AcHg$_{2}$Al$_{2}$ (P4/nmm, tetragonal); r2SCAN; bare plasma frequency ω$_{pl}$: 4.60 eV; Fermi velocity v$_{F}$ (rms): 8.05 ×10⁵ m/s; ρ$_{0λ}$ product: 19.6 ×10⁻¹⁶ Ω m²; ω$_{p}$,min: 3.71 eV; ω$_{p}$,max: 4.98 eV; product of resistivity and electron mean free path along the most favourable axis: 17.1 ×10⁻¹⁶ Ω m²
BaSrAuAl (R3m, rhombohedral); r2SCAN+rVV10; Ba 5p PDOS per atom integrated over occupied states: 6.0; E$_{F}$-referenced center of mass of the occupied Ba 5p partial DOS: -14.25 eV; Au 5d PDOS per atom integrated over occupied states: 9.7; E$_{F}$-referenced center of mass of the occupied Au 5d partial DOS: -5.01 eV; Al 3p PDOS per atom integrated over occupied states: 2.9; E$_{F}$-referenced center of mass of the occupied Al 3p partial DOS: -1.97 eV
BaCr4S7 (P21/c); r2SCAN; slope of E$_{g}$ versus pressure: -8.7 meV/GPa; calculated band gap volume deformation potential: 0.55 eV; calculated logarithmic volume derivative of the minimum direct bandgap: 0.55 eV; normalized volume derivative of the magnetic moment, (V/M)(dM/dV): 0.35; bulk modulus under hydrostatic loading: 62.4 GPa
CaIr$_{3}$ (P6$_{3}$/mmc, hexagonal); r2SCAN; E$_{f}$: -0.3 eV/atom
Ag$_{2}$Zn$_{3}$Ga$_{2}$ (C2/m, monoclinic); r2SCAN; Ga 4p PDOS per atom integrated over occupied states: 2.5; E$_{F}$-referenced center of mass of the occupied Ga 4p partial DOS: -3.92 eV
La6Pt5 (C2/m); r2SCAN; ε$_{2}$ at 3 eV excluding the intraband (Drude) term: 6.6; ε$_{2}$ at 5 eV excluding the intraband (Drude) term: 5.8
AgPbUS$_{4}$ (Imma, orthorhombic); r2SCAN+rVV10; U spin moment magnitude (with SOC): 1.09 μ_B
Ca$_{3}$Fe$_{7}$Si$_{6}$O$_{24}$ (P1, triclinic); r2SCAN+U shifted to the HSE06 gap; long-wavelength index of refraction: 1.92; optical permittivity ε$_{opt}$: 3.67; real part of the complex refractive index at 589 nm: 1.97; optical birefringence (λ → ∞): 0.003; double refraction for 589 nm light: 0.007; photon energy at which the direct absorption coefficient reaches 1 μm⁻¹: 2.53 eV